Within rSCAN, GaMo₂C MAX phase (P6₃/mmc, #194) is found to have a DOS near E_F (about ±0.2 eV) of 0.550 states/eV per atom. tetragonal AlTaN (P4/nmm, #129) was studied in r2SCAN, where its DOS near E_F (about ±0.2 eV) equals 0.365 states/eV per atom. Within r2SCAN, ScV2Al4 (I4/mmm) is found to have a DOS near E_F (about ±0.2 eV) of 0.465 states/eV per atom. tetragonal BiAgSr₂ (P4/mmm, #123) (initial space group P4/mmm, form 1) was studied in AM05, where its DOS near E_F (about ±0.2 eV) equals 0.502 states/eV per atom and its mean Fermi velocity ⟨v_F⟩ equals 6.706 10⁵ m/s. Within HSE06, monoclinic LuY₃B₄ (Cm, #8) ((001) plane strained biaxially by +1.6%) is found to have a DOS near E_F (about ±0.2 eV) of 0.470 states/eV per atom, an E(ε) − E(0) of 5.016 meV/atom and a ⟨σ_∥⟩ (tension positive) of 2.913 GPa. orthorhombic BaAsF (Cmcm, #63) was studied in PBEsol (remark: doubtful), where its DOS near E_F (about ±0.2 eV) equals 0.159 states/eV per atom. tetragonal SnAgMn₂Te₄ (I4̄2m, #121) (using the Mn₂AgSnSe₄ cell parameters) was studied in r2SCAN (remark: doubtful), where its DOS near E_F (about ±0.2 eV) equals 0.397 states/eV per atom. A (001)-oriented surface of MnP-type RhSb (film thickness 6.3 Å) was studied in LDA, where its DOS near E_F (about ±0.2 eV) equals 0.428 states/eV per atom. orthorhombic Cu₂NiSc₃ (Cmmm, #65) (at 4 GPa) was studied in LDA, where its DOS near E_F (about ±0.2 eV) equals 0.699 states/eV per atom. Within MS2, tetragonal Rh₂ScYbTe₂ (P4̄m2, #115) is found to have a DOS near E_F (about ±0.2 eV) of 0.558 states/eV per atom. tetragonal Ni₃VSe₄ (P4̄2m, #111) ((001) plane strained biaxially by -1%) was studied in r2SCAN, where its DOS near E_F (about ±0.2 eV) equals 1.019 states/eV per atom, its E(ε) − E(0) equals 0.898 meV/atom and its ⟨σ_∥⟩ (tension positive) equals -0.813 GPa. A (010)-oriented surface of monoclinic ZnPdLa₂ (P2₁/m, #11) (film thickness 9.2 Å) was studied in rev-vdW-DF2, where its DOS near E_F (about ±0.2 eV) equals 0.858 states/eV per atom.